Q: What does HSE06 give for rhombohedral Al4InAs4Sb in R3m?
A: The volume of the unit cell (hexagonal axes, 30 atoms) is 755.1 Å³.

Q: What does r2SCAN+rVV10 give for monoclinic TcK2I4Cl2 in C2/m?
A: The volume of the unit cell (Z = 2) is 612.2 Å³.

Q: What does r²SCAN give for WSi in P213?
A: The volume of the unit cell (Z = 4) is 114.8 Å³.

Q: What does vdW-DF3-opt1 give for monoclinic BiLaRb2Te2S2 in P2/m?
A: The volume of the unit cell (8 atoms) is 274.3 Å³.

Q: What does optB86b-vdW give for rhombohedral IrMg2Si in R3m?
A: The volume of the unit cell (hexagonal axes) is 204.2 Å³, the number of formula units Z is 3 and the volume per atom is 17.02 Å³.

Task: estimate the r2SCAN+rVV10 result for La4Se3 in R-3m.
Answer: volume of the unit cell (hexagonal axes, Z = 3) 650.2 Å³

Q: What does HSEsol give for monoclinic SiSn in Cm?
A: The volume of the unit cell is 314.0 Å³ and the number of atoms in the cell is 12.

Task: estimate the HSE06 result for rhombohedral Hg7S2Se3Te2 in R3m.
Answer: volume of the unit cell (hexagonal axes) 1263 Å³, number of atoms in the cell 42 and volume per atom 30.07 Å³

Q: What does WC give for rhombohedral Cd3Ba3SbAs2H3 in R3?
A: The volume of the unit cell (hexagonal axes) is 837.8 Å³ and the number of atoms in the cell is 36.

Q: What does PBE+D3(BJ) give for hexagonal NbSe2 in P63/mmc?
A: The volume of the unit cell is 127.5 Å³ and the number of formula units Z is 2.

Q: What does r²SCAN give for cubic CuAu7 in Fm-3m?
A: The volume of the unit cell (32 atoms) is 540.9 Å³.

Task: estimate the r²SCAN result for orthorhombic AlCrVB2 in Cmcm.
Answer: volume of the unit cell (20 atoms) 198.0 Å³

Q: What does r²SCAN give for tetragonal SnZnCu2S4 in P-42c?
A: The volume of the unit cell (Z = 2) is 317.0 Å³.

Task: estimate the PBE+D3(BJ) result for monoclinic PtTiS2Se2 in Pm.
Answer: volume of the unit cell 116.5 Å³, number of atoms in the cell 6 and volume per atom 19.42 Å³

Q: What does r2SCAN+rVV10 give for monoclinic PuBiRb2Se4 in P2/m?
A: The volume of the unit cell is 253.8 Å³, the number of formula units Z is 1 and the volume per atom is 31.73 Å³.

Q: What does r²SCAN give for tetragonal Ir2RbGe2 in I4/mmm?
A: The volume of the unit cell (10 atoms) is 226.5 Å³ and the volume per atom is 22.65 Å³.

Task: estimate the r2SCAN+rVV10 result for rhombohedral TiMg2SiO6 in R3.
Answer: volume of the unit cell (hexagonal axes, 30 atoms) 281.7 Å³ and volume per atom 9.389 Å³

Q: What does LDA give for monoclinic Ga2B2As2PSb in P2?
A: The volume of the unit cell is 143.7 Å³ and the number of formula units Z is 1.

Task: estimate the PBE+D3(BJ) result for cubic Ag2Mg3Se4 in P-43m.
Answer: volume of the unit cell (Z = 1) 230.3 Å³

Task: estimate the SG4 result for tetragonal SnSi3 in P-4m2.
Answer: volume of the unit cell 92.04 Å³ and number of formula units Z 1

Q: What does r²SCAN give for double perovskite UMgBa2O6?
A: The volume of the unit cell (Z = 4) is 590.8 Å³.

Q: What does PBE+D4 give for BCT-ZnO?
A: The volume of the unit cell (8 atoms) is 101.8 Å³ and the volume per atom is 12.72 Å³.

Task: estimate the r2SCAN+rVV10 result for tetragonal Mg5Rb5CsBr2Cl14 in I4mm.
Answer: volume of the unit cell 1408 Å³ and number of atoms in the cell 54

Task: estimate the optB88-vdW result for Li2MoO4 in R-3.
Answer: volume of the unit cell (hexagonal axes, 126 atoms) 1714 Å³